* PdNaKAs2 in Cmcm: vdW-DF2 unit cell volume 534.5 Å³, number of formula units Z 4
* Y4CoPd in C2/c: r2SCAN+rVV10 unit cell volume 593.8 Å³, number of atoms in the cell 24, volume per atom 24.74 Å³
* Cd2Pb3Se2Te3 in R3m: PET-OMat-S (machine-learned potential) unit-cell volume (hexagonal axes, 30 atoms) 914.7 Å³
* BiPb2CuCr in P42/mnm: PBE unit-cell volume 502.4 Å³, number of formula units Z 4
* GaPd2Sr2 in Immm: r²SCAN unit cell volume 242.8 Å³, number of formula units Z 2
* RuWHf in F-43m: r²SCAN conventional cell volume (12 atoms) 232.7 Å³, volume per atom 19.39 Å³
* IrSn in Cmcm: r²SCAN volume of the conventional unit cell 155.3 Å³, number of atoms in the cell 8
* WP4 in C2/c: r²SCAN volume of the unit cell (20 atoms) 325.2 Å³
* CrIr in P4/mmm: PET-OMat-S (machine-learned potential) unit cell volume 26.30 Å³, number of atoms in the cell 2
* tetragonal YLiO2: TPSS unit-cell volume 203.8 Å³, number of atoms in the cell 16
* CoMnPa2O8 in I-4: r2SCAN+U unit cell volume 292.3 Å³, number of formula units Z 2
* CuOF in C2/m: r2SCAN+D3(BJ) (remark: doubtful) unit cell volume (12 atoms) 140.3 Å³, volume per atom 11.69 Å³